Calculated properties

* LaNp4O12 (space group P-1, triclinic): r2SCAN+U convex hull distance ΔE_hull 62 meV per atom, mass density 7.21 g/cc
* Ba2LaMoO6 (space group C2/m, monoclinic): r2SCAN+U convex hull distance ΔE_hull 18 meV per atom, mass density 6.30 g/cc
* C6H4CaN2O5 (space group P21/c, monoclinic): r2SCAN+rVV10 convex hull distance ΔE_hull 193 meV per atom, cohesive energy 5.41 eV atom⁻¹, mass density 1.95 g/cc
* Tl3La2CeTe6 (space group C2/m, monoclinic): r2SCAN+rVV10 convex hull distance ΔE_hull 0.0 meV per atom, cohesive energy 4.20 eV atom⁻¹, mass density 6.70 g/cc, ΔE_f with SOC -1.257 eV atom⁻¹
* MnScInS3 (space group Cmcm, orthorhombic): DFT-r2SCAN convex hull distance ΔE_hull 93 meV per atom, cohesive energy 4.41 eV atom⁻¹, mass density 3.89 g/cc
* Zn2IrBr8 (space group C2/m): r2SCAN+rVV10 convex hull distance ΔE_hull 30 meV per atom, cohesive energy 2.74 eV atom⁻¹, mass density 5.50 g/cc, ΔE_f with SOC -0.665 eV atom⁻¹
* RbKGe2Br6 (space group C2/c, monoclinic): r2SCAN+rVV10 convex hull distance ΔE_hull 50 meV per atom, cohesive energy 3.00 eV atom⁻¹, mass density 3.30 g/cc
* Ba8BiSb3I4 (space group R-3m): r2SCAN+rVV10 convex hull distance ΔE_hull 0.0 meV per atom, cohesive energy 3.81 eV atom⁻¹, mass density 4.98 g/cc, ΔE_f with SOC -1.640 eV atom⁻¹
* Ba(BF4)2 (space group R-3m): DFT-r2SCAN convex hull distance ΔE_hull 14 meV per atom, cohesive energy 5.44 eV atom⁻¹, mass density 3.69 g/cc
* Rb2Sb2OF10 (space group P21/c): DFT-r2SCAN convex hull distance ΔE_hull 0.0 meV per atom, cohesive energy 3.91 eV atom⁻¹, mass density 4.09 g/cc, ΔE_f with SOC -2.691 eV atom⁻¹
* Na4MgSi2Se6 (space group C2): DFT-r2SCAN convex hull distance ΔE_hull 0.0 meV per atom, cohesive energy 3.48 eV atom⁻¹, mass density 3.50 g/cc [experimental value: density 3.506 g/cm³ (monoclinic, from X-ray cell)]
* InSnF3 (space group P21/m, monoclinic): r2SCAN+rVV10 convex hull distance ΔE_hull 106 meV per atom, cohesive energy 3.92 eV atom⁻¹, mass density 5.27 g/cc, ΔE_f with SOC -2.157 eV atom⁻¹
* CsClO3 (space group R3m, rhombohedral): DFT-r2SCAN convex hull distance ΔE_hull 90 meV per atom, cohesive energy 2.93 eV atom⁻¹, mass density 3.66 g/cc [experimental value: density 3.57 g/cm³ (hexagonal, 298 K)]
* C14H10 (space group P21, monoclinic): r2SCAN+rVV10 convex hull distance ΔE_hull 138 meV per atom, cohesive energy 5.47 eV atom⁻¹, mass density 1.31 g/cc
* C5H6ClNO5 (space group P-1, triclinic): r2SCAN+rVV10 convex hull distance ΔE_hull 628 meV per atom, cohesive energy 4.30 eV atom⁻¹, mass density 1.87 g/cc
* Mg3ZnO4 (space group P4/mmm, tetragonal): DFT-r2SCAN convex hull distance ΔE_hull 24 meV per atom, cohesive energy 4.86 eV atom⁻¹, mass density 4.46 g/cc
* KNaMoBr6 (space group P-31c, trigonal): r2SCAN+U+rVV10 convex hull distance ΔE_hull 76 meV per atom, mass density 3.59 g/cc
* Co2ZrGe4O12 (space group P4/nbm, tetragonal): r2SCAN+U convex hull distance ΔE_hull 0.0 meV per atom, mass density 5.22 g/cc
* Bi4MnS7 (space group C2/m, monoclinic): DFT-r2SCAN convex hull distance ΔE_hull 7 meV per atom, cohesive energy 3.29 eV atom⁻¹, mass density 6.21 g/cc, ΔE_f with SOC -0.428 eV atom⁻¹
* C14H12N2O6 (space group P21/c): r2SCAN+rVV10 convex hull distance ΔE_hull 428 meV per atom, cohesive energy 4.95 eV atom⁻¹, mass density 1.59 g/cc
* CdGaSbS (space group R3m): r2SCAN+rVV10 convex hull distance ΔE_hull 14 meV per atom, cohesive energy 3.04 eV atom⁻¹, mass density 5.21 g/cc, ΔE_f with SOC -0.481 eV atom⁻¹
* BaSrPdF6 (space group Aea2, orthorhombic): DFT-r2SCAN convex hull distance ΔE_hull 14 meV per atom, cohesive energy 4.75 eV atom⁻¹, mass density 4.88 g/cc
* Tl3PbI5 (space group P212121, orthorhombic): r2SCAN+rVV10 convex hull distance ΔE_hull 4 meV per atom, cohesive energy 2.67 eV atom⁻¹, mass density 6.99 g/cc, ΔE_f with SOC -0.645 eV atom⁻¹
* K2MgPu3O12 (space group P-1, triclinic): DFT-r2SCAN convex hull distance ΔE_hull 69 meV per atom, cohesive energy 5.10 eV atom⁻¹, mass density 5.49 g/cc, ΔE_f with SOC -2.562 eV atom⁻¹
* C28H28N2NiO2S4 (space group P-1): r2SCAN+rVV10 convex hull distance ΔE_hull 183 meV per atom, cohesive energy 4.91 eV atom⁻¹, mass density 1.53 g/cc
* Na2FeCl2F4 (space group C2/m, monoclinic): r2SCAN+U convex hull distance ΔE_hull 123 meV per atom, mass density 2.84 g/cc
* LiFeW2O8 (space group C2/c, monoclinic): r2SCAN+U convex hull distance ΔE_hull 0.0 meV per atom, mass density 7.11 g/cc [experimental value: density 7.15 g/cm³ (X-ray density)]
* Ba(O2)F3 (space group P-1, triclinic): r2SCAN+rVV10 convex hull distance ΔE_hull 60 meV per atom, cohesive energy 3.87 eV atom⁻¹, mass density 3.76 g/cc
* LuTiF6 (space group Immm): r2SCAN+U convex hull distance ΔE_hull 42 meV per atom, mass density 4.04 g/cc
* Na2Cu3Ge4O12 (space group P-1): DFT-r2SCAN convex hull distance ΔE_hull 32 meV per atom, cohesive energy 4.56 eV atom⁻¹, mass density 4.65 g/cc
* Cs2CaCdAs2 (space group P-4m2): r2SCAN+rVV10 convex hull distance ΔE_hull 0.0 meV per atom, cohesive energy 2.74 eV atom⁻¹, mass density 4.78 g/cc
* C12H5N5O2S6 (space group P-1, triclinic): r2SCAN+rVV10 convex hull distance ΔE_hull 413 meV per atom, cohesive energy 4.92 eV atom⁻¹, mass density 1.91 g/cc